First-principles data

D022 VAl3 (I4/mmm), +1.5% uniaxial strain along [110]
functional: DFT-LDA
remark: doubtful
DOS near E_F (about ±0.2 eV): 0.200 states/eV per atom

hcp Sc
functional: r²SCAN
DOS near E_F (about ±0.2 eV): 1.946 states/eV per atom
average Fermi velocity: 2.309 10⁵ m/s